Computed values

Compound	Method	Remark	Density of the insulating layer [g/cm^3]	Electronic contribution to the insulator's dielectric constant
GaN with an a-Er0.6Si0.4O1.7 overlayer	r2SCAN meta-GGA	a learned potential made the glass	6.204	3.076
amorphous Ga0.8Y0.2O1.5 on 4H-SiC	r2SCAN meta-GGA	a learned potential made the glass	5.031	3.454